LaCo₂Ga₅ in Immm
functional: PET-OMat-S (machine-learned potential)
remark: without LO-TO splitting
highest zone-center phonon frequency: 321 cm-1

Sr₂BiZnO₅ in Cmc2₁
functional: r²SCAN
plasma frequency: 1.54 eV
rms Fermi velocity: 2.56 ×10⁵ m/s
resistivity times mean free path: 56.4 ×10⁻¹⁶ Ω m²
lowest plasma frequency: 0.64 eV
highest plasma frequency: 2.19 eV
resistivity times mean free path along best axis: 29.8 ×10⁻¹⁶ Ω m²

NaLiPuCl₆ in P3̄1c
functional: r²SCAN+rVV10
mean electron effective mass: 45.00 m_e

BaTb2S4 in Pnma, Zr on Tb's site, site 4c at 0.08 0.25 0.9
functional: r²SCAN+rVV10 with HSE06 band edges
remark: further charges may be stable
emission width at 300 K (hole capture at charge 0): 0.33 eV

ordered Mg₀.₅Hg₀.₅Se₀.₅S₀.₅ in R3m
functional: HSE06 with spin–orbit coupling
undoped Seebeck coefficient (600 K): -617 μV/K
undoped Seebeck coefficient (900 K): -434 μV/K

GeC2N4 in Pn-3m
functional: r²SCAN
lowest optical phonon at the zone centre (negative if imaginary): -151.8 cm⁻¹

Eu2GdSbO6 in I4/m
functional: r²SCAN
magnetisation: 1.71 T

KNd(SO₄)₂ in P2₁/c
functional: r²SCAN
remark: 4f levels left out
energy above hull: 0.0 meV/atom
density: 3.79 g/cm³
lab value: KNd(SO4)2 (triclinic, P-1): density 3.78 g/cm³ (X-ray)